Calculated properties

## tetragonal K2ZnP2O7 [#136]
r2SCAN results
electron effective mass in the ab plane: 0.46 m_e
electron effective mass along [001]: 0.66 m_e

## tetragonal Ca3EuCl4F4 [#99]
r2SCAN results
electron effective mass in the ab plane: 0.57 m_e
electron effective mass along [001]: 4.2 m_e

## rhombohedral LiMg2ReH6 [#166]
r2SCAN results
electron effective mass in the ab plane: 1.6 m_e
electron effective mass along [001]: 5.8 m_e

## trigonal SrHfWO6 [#163]
r2SCAN results
electron effective mass in the ab plane: 2.2 m_e
electron effective mass along [001]: 2.9 m_e

## trigonal CsMgCrCl6 [#149]
r2SCAN+U+rVV10 results
electron effective mass in the ab plane: 13 m_e
electron effective mass along [001]: 26 m_e

## BiAuS2 [Cm]
r2SCAN+rVV10 results
m_e* (27° from [10−1]): 0.22 m_e
m_e* (26° from [101]): 0.30 m_e
electron m* (∥ b): 0.47 m_e

## monoclinic LaEuAl3O7 [#4]
r2SCAN results
m_e* (4° from [101]): 0.50 m_e
electron m* (∥ b): 0.51 m_e
m_e* (27° from [10−1]): 0.54 m_e

## rhombohedral GdGePO [#166]
r2SCAN+rVV10 results
electron effective mass in the ab plane: 0.32 m_e
electron effective mass along [001]: 1.4 m_e

## AgCrTiS4 [P2/m]
r2SCAN results
electron m* (∥ b): 0.26 m_e
electron effective mass along [10−1]: 1.1 m_e
CB effective mass m_e* at 24° from the a* direction: 27 m_e

## BaPdNp2S4 [Cmcm]
r2SCAN results
electron m* (∥ b): 0.58 m_e
effective mass of electrons along the crystallographic a axis: 0.74 m_e
electron effective mass along [001]: 3.9 m_e

## orthorhombic TcOF2 [#52]
r2SCAN results
electron effective mass along [001]: 2.5 m_e
effective mass of electrons along the crystallographic a axis: 9.3 m_e
electron m* (∥ b): 9.5 m_e

## tetragonal Cs5AuI4 [#87]
r2SCAN+rVV10 results
electron effective mass in the ab plane: 12 m_e
electron effective mass along [001]: 0.42 m_e